Task: estimate the r²SCAN+rVV10 result for WF₅ (space group C2/c).
Answer: cell volume V (24 atoms) 316.1 Å³ and volume per atom 13.17 Å³

Q: What does PET-MAD-S 1.6 (machine-learned potential) give for Al₂PSb (space group R3m)?
A: The unit-cell volume (hexagonal axes) is 297.7 Å³, the number of formula units Z is 3 and the volume per atom is 24.80 Å³.

Task: estimate the r2SCAN result for La2Y8HgN10 (space group I4/mmm).
Answer: volume of the conventional unit cell (42 atoms) 685.9 Å³

Q: What does optB88-vdW give for Hg₂SCN (space group P1̄)?
A: The unit cell volume (10 atoms) is 224.9 Å³.

Q: What does PET-OMat-S (machine-learned potential) give for IrRh₂Co₃ (space group P1)?
A: The unit-cell volume is 76.20 Å³ and the number of atoms in the cell is 6.

Q: What does vdW-DF3-opt1 give for HfRhPtAl (space group I4̄m2)?
A: The volume of the unit cell is 124.9 Å³, the number of formula units Z is 2 and the volume per atom is 15.61 Å³.

Q: What does vdW-DF2 give for Hf₄N₄AtBr₃ (space group Fmm2)?
A: The cell volume V is 1158 Å³ and the number of formula units Z is 4.

Q: What does PBEsol give for Au2Cu3AgIn8 (space group P1)?
A: The volume of the unit cell (14 atoms) is 283.1 Å³.

Q: What does r²SCAN+rVV10 give for CaMg₂Bi₂ (space group P3̄m1)?
A: The cell volume is 148.6 Å³ and the number of atoms in the cell is 5.

Task: estimate the r²SCAN+U result for MgNiP₂O₇ (space group P1̄).
Answer: unit cell volume 237.4 Å³ and number of atoms in the cell 22

Q: What does PET-MAD-S 1.6 (machine-learned potential) give for NiAs-type VP (space group P6₃/mmc)?
A: The cell volume is 53.15 Å³ and the number of atoms in the cell is 4.

Task: estimate the r2SCAN result for YRhC₂ (space group Amm2).
Answer: conventional cell volume 106.7 Å³, number of atoms in the cell 8 and volume per atom 13.34 Å³

Q: What does PBE+U give for K₂NaNi₂O₄ (space group C2/c)?
A: The volume of the conventional unit cell (Z = 4) is 613.8 Å³ and the volume per atom is 17.05 Å³.

Task: estimate the r2SCAN result for GdWO₄ (space group Cmmm).
Answer: cell volume V (12 atoms) 160.8 Å³ and volume per atom 13.40 Å³

Task: estimate the GFN1-xTB (tight binding) result for Sn₇Ge₄Si (space group P3m1).
Answer: unit cell volume 350.7 Å³ and number of formula units Z 1

Q: What does PBEsol give for CaO₂ (space group Pna2₁)?
A: The volume of the unit cell (Z = 4) is 147.3 Å³.

Q: What does SevenNet-0 (machine-learned potential) give for W₂GaC (space group R3m)?
A: The cell volume (hexagonal axes, Z = 3) is 160.9 Å³.

Task: estimate the r²SCAN+rVV10 result for Sr₄Fe₃IrSi₄ (space group Pm).
Answer: unit cell volume 285.0 Å³ and number of atoms in the cell 12

Q: What does LAK give for VNi₂Al (space group Fm3̄m)?
A: The volume of the conventional unit cell (Z = 4) is 197.0 Å³ and the volume per atom is 12.31 Å³.

Task: estimate the r2SCAN result for orthorhombic perovskite BiInO₃ (space group Pna2₁).
Answer: unit-cell volume 283.0 Å³ and number of formula units Z 4

Q: What does HSE12+SOC give for SrAuZn2Ga (space group Imm2)?
A: The cell volume (10 atoms) is 212.3 Å³.

Task: estimate the SOGGA result for BaRh₃Sn₂ (space group P6/mmm).
Answer: unit-cell volume 121.6 Å³, number of formula units Z 1 and volume per atom 20.27 Å³

Q: What does HSE06 give for monoclinic Cu₆Sn₅?
A: The unit cell volume is 790.7 Å³, the number of formula units Z is 4 and the volume per atom is 17.97 Å³.

Task: estimate the rev-vdW-DF2 result for BaCaO20 (space group I4/mmm).
Answer: unit-cell volume 673.6 Å³ and number of formula units Z 2